Simulation summary

VGe2 (I4/mmm) | PET-OMat-S (machine-learned potential) | compression modulus 130 GPa
HfSc5N6 (C2/m, No. 12), -1.5% uniaxial strain parallel to [100] | DFT (r2SCAN) | d_max from Hf to its first coordination shell 2.220 Å | average Poisson strain 0.290 %
RbBiF6 (rubidium hexafluorobismuthate) (P42/mcm, No. 132) | DFT (r2SCAN) | calculated electronic band gap 4.00 eV
Ta3YO9 (P21/m, No. 11) | DFT (r2SCAN) | second-order elastic constant C11 261 GPa | second-order elastic constant C12 52.1 GPa | second-order elastic constant C13 121 GPa | second-order elastic constant C22 402 GPa | second-order elastic constant C23 32.6 GPa | second-order elastic constant C33 270 GPa
MnBaKCl5 (C2/c, No. 15) | r2SCAN+U+rVV10 | calculated minimum direct band gap 4.72 eV
Hf4NiP (P4/mcc), (001) surface, ending in half a plane of NiP over 4 Hf | DFT (r2SCAN) | out-of-plane displacement of outer nickel atoms (positive away from the slab centre) -0.14 Å | out-of-plane displacement of outer phosphorus atoms (positive away from the slab centre) -0.26 Å
Cu5Pt6Ta (Cmmm, No. 65) | DFT (r2SCAN) | ε_1 at 633 nm -0.56 | imaginary permittivity ε″ at 633 nm 26
ordered La3CuSi0.5Ge0.5Se7 (P3, No. 143), -2.4% uniaxial strain parallel to [1-100] | hybrid DFT (HSE06) | calculated minimum vertical band gap 2.415 eV | total energy per atom referenced to zero strain 3.645 meV/atom | longitudinal stress in uniaxial tension (+) or compression (−) -1.892 GPa
ordered zincblende In0.5Ga0.5As, diffusion of the Se(As)-V(As) complex, 2+ charge state | hybrid DFT (HSE06) (remark: The guest and the vacancy have formal charges of one sign, so they may repel, and be kept together only by the definition; this method missed its lab check) | energy barrier for diffusion within the (0 0 1) plane 2.54 eV
NpCuNaSe3 (Cmcm, No. 63) | DFT (r2SCAN) | energy separation to the next valence band of the same spin 0.00 eV
(C2H6OS)(CHBr3) (Cc) | r2SCAN+rVV10 | second-order elastic constant C44 6.2 GPa | second-order elastic constant C55 7.6 GPa | second-order elastic constant C66 5.6 GPa | second-order elastic constant C15 -0.4 GPa | second-order elastic constant C25 2.7 GPa | second-order elastic constant C35 1.1 GPa
InSe3 (P1) | r2SCAN+rVV10 and r2SCAN (remark: signs depend on the cell's orientation) | piezoelectric stress coefficient e21 -0.16 C m⁻² | piezoelectric stress coefficient e22 0.07 C m⁻² | piezoelectric stress coefficient e23 0.55 C m⁻² | piezoelectric stress coefficient e24 -0.08 C m⁻² | piezoelectric stress coefficient e25 0.09 C m⁻² | piezoelectric stress coefficient e26 -0.02 C m⁻²
ScIr3B2 (P6/mmm) | DFT (r2SCAN) (remark: the magnetic order is undecided) | max. atomic moment 0.25 Bohr magnetons | J_s 0.00 T | Fermi-level spin polarization magnitude 0.00 % | magnetic energy difference ΔE = E_other − E_FM (lowest-energy other order) -1 meV per magnetic atom
CaAl2SiO6 (P21/c) | hybrid DFT (HSE06) | calculated minimum direct band gap 6.28 eV | calculated SOC-corrected band gap 6.28 eV
Ga2SnBr6 (R3) | r2SCAN with spin–orbit coupling | r2SCAN+SOC band gap 2.65 eV
Cs3As2Cl9 (P-3m1, No. 164), T/K = 300 | r2SCAN+rVV10 | heat-carrier mean free path (median) 7.1 nm | median speed of heat-carrying phonons 1.5 km s⁻¹ | median relaxation time τ of the heat carriers 4.6 ps
ZnCu2Ni (P4/mmm, No. 123) | DFT (r2SCAN) | plasma frequency 6.0 eV | rms Fermi velocity 0.81 ×10⁶ m/s | electronic density of states N(E_F) for both spin directions 0.24 per eV per atom | total e–ph coupling constant 0.12 | transport e-ph coupling strength (λ_tr) 0.13 | phonon energy ħω where cumulative λ_tr(ω) reaches λ_tr/2 18 meV
Zr6Co5Ir (Cmmm) | DFT (r2SCAN) | N(E_F) including spin-orbit coupling 0.54 per eV per atom | cohesive energy including spin-orbit coupling 5.69 eV atom⁻¹
ordered Hf0.5Zr0.5N (P4/mmm, No. 123) | DFT (r2SCAN) | shear modulus 163 GPa | modulus of elasticity 409 GPa | ν 0.25 | crystal density 10.5 g cm⁻³ | bulk modulus 273 GPa | universal elastic anisotropy index 0.43
Zn2AuCaGe (I4mm, No. 107) | optB88-vdW | calculated electronic band gap 0.00 eV
La2ZnSnS5 (Cmc21) | DFT (r2SCAN) | density-of-states mass of conduction electrons 1.3 m_e | N_c at 300 K 3.6e+19 cm⁻³ | energy separation to the next conduction band 0.26 eV | effective hole mass 1.0 m_e | density-of-states mass m_d* for holes 1.5 m_e | hole effective density of states (Nv) at 300 K 4.8e+19 cm⁻³
YSeO3F (P21/m, No. 11), -0.75% uniaxial strain parallel to [100] | DFT-PBEsol | calculated minimum vertical band gap 3.995 eV
Al4Pd2RuLa (R-3m, No. 166) | DFT (r2SCAN) | product of resistivity and electron mean free path along the least favourable axis 41.7 ×10⁻¹⁶ Ω m²
Fm-3m Co2MnSi(110) on P42/mnm ZnF2(100) | r2SCAN+rVV10 with HSE06 band edges (remark: this method failed a lab check: a barrier's change between two metals on one substrate) | φ_Bn 1.93 eV | φ_Bp 4.22 eV
amorphous silicon aluminum strontium oxynitride (Si0.58Al0.33Sr0.09O0.698N0.698) | r2SCAN+rVV10 (remark: a learned potential made the glass) | mean Born effective charge of aluminum 2.71 e | mean Born effective charge of nitrogen -2.27 e | mean Born effective charge of oxygen -1.94 e | mean Born effective charge of silicon 3.13 e | mean Born effective charge of strontium 2.53 e
IrInSe3 (C2/m, No. 12), T/K = 600 | DFT (r2SCAN) | lattice thermal conductivity along the a axis 5.2 W/(m K) | κ_lat (b axis) 4.3 W/(m K) | phonon thermal conductivity parallel to c 2.5 W/(m K)
Ir2V (P4/mmm, No. 123) | DFT (r2SCAN) | atomic volume 13.8 Å^3/atom
In2Ni2Ba (C2/m, No. 12) | DFT (r2SCAN) | second-order elastic constant C44 42.9 GPa | second-order elastic constant C55 28.9 GPa | second-order elastic constant C66 24.3 GPa | second-order elastic constant C15 -7.9 GPa | second-order elastic constant C25 -2.1 GPa | second-order elastic constant C35 -10.1 GPa
MgAl6O10 (Cm) | r2SCAN shifted to the HSE06 gap | photon energy hν at the 1 per micron onset of direct absorption 6.10 eV | calculated absorption onset relative to the band gap 1.40 eV | photon energy hν at the 10 per micron onset of direct absorption 7.96 eV | direct optical absorption coefficient α at λ = 589 nm 0.00 per μm | photovoltaic efficiency limit of a 0.5 μm film from direct optical transitions 0.0 %
Pb2GeS4 (P21/c) | hybrid DFT (HSE06) | calculated electronic band gap 2.66 eV [expt.: band gap 2.29 eV (α, monoclinic)]
GaNiBi2O6 (R3, No. 146) | r2SCAN+U | energy separation to the next valence band of the same spin 0.01 eV
VHf3S8 (P2/m, No. 10), substitutional Ta impurity at the Hf site (site 1 of 3), substituted fraction x = 1/6 | rVV10 | density of states within about 0.4 eV of the Fermi energy 0.384 states/eV per atom | spin polarisation near the Fermi level 59.51 % | total spin magnetic moment of the cell 2.334 Bohr magnetons | largest atomic spin magnetic moment 1.152 Bohr magnetons